{"compound": "Ti4PdIn", "space_group": "P4/mmm, no. 123", "method": "r2SCAN", "closest Ti–Pd contact distance [Å]": 2.74, "smallest titanium–titanium separation d_min [Å]": 2.80, "closest Ti–In contact distance [Å]": 2.95}
{"compound": "GdMn2O5", "space_group": "Pbam", "method": "r2SCAN+U", "closest Mn–O contact distance [Å]": 1.87, "closest Gd–O contact distance [Å]": 2.35}
{"compound": "HfW2Mn9", "space_group": "R-3m, no. 166", "method": "r2SCAN", "smallest manganese–manganese separation d_min [Å]": 2.37, "closest W–Mn contact distance [Å]": 2.79, "closest Hf–Mn contact distance [Å]": 2.83}
{"compound": "Sr2MgIrGa2", "space_group": "Ibam, no. 72", "method": "r2SCAN", "closest Ir–Ga contact distance [Å]": 2.53, "closest Mg–Ga contact distance [Å]": 2.76, "closest Sr–Ga contact distance [Å]": 3.15}
{"compound": "Ca3Pd2In9", "space_group": "Immm, no. 71", "method": "r2SCAN", "smallest indium–indium separation d_min [Å]": 2.86, "closest Pd–In contact distance [Å]": 2.86, "closest Ca–Pd contact distance [Å]": 3.22, "closest Ca–In contact distance [Å]": 3.36}
{"compound": "Na7Ta(SO4)6", "space_group": "R-3", "method": "r2SCAN", "closest S–O contact distance [Å]": 1.45, "closest Ta–O contact distance [Å]": 1.96, "closest Na–O contact distance [Å]": 2.32}
{"compound": "Sc2RhPt", "space_group": "Fm-3m", "method": "r2SCAN", "closest Sc–Pt contact distance [Å]": 2.81, "closest Sc–Rh contact distance [Å]": 2.81}
{"compound": "Ba2GaAl2", "space_group": "C2/m, no. 12", "method": "r2SCAN", "closest Ga–Al contact distance [Å]": 2.60, "closest Ba–Al contact distance [Å]": 3.45}
{"compound": "Mo3Ru2N", "space_group": "P4132, no. 213", "method": "r2SCAN", "closest Mo–N contact distance [Å]": 2.12, "smallest ruthenium–ruthenium separation d_min [Å]": 2.53}
{"compound": "La6CAs2", "space_group": "P21/c, no. 14", "method": "r2SCAN+rVV10", "closest La–C contact distance [Å]": 2.59, "closest La–As contact distance [Å]": 3.11}
{"compound": "TlIn2Br2Cl", "space_group": "I4/mmm, no. 139", "method": "r2SCAN+rVV10", "closest In–Cl contact distance [Å]": 3.16, "closest Tl–Cl contact distance [Å]": 3.24, "closest In–Br contact distance [Å]": 3.25}
{"compound": "BaBe2(PO4)2", "space_group": "P-3m1, no. 164", "method": "r2SCAN", "closest P–O contact distance [Å]": 1.50, "closest Be–O contact distance [Å]": 1.56, "closest Ba–O contact distance [Å]": 2.98}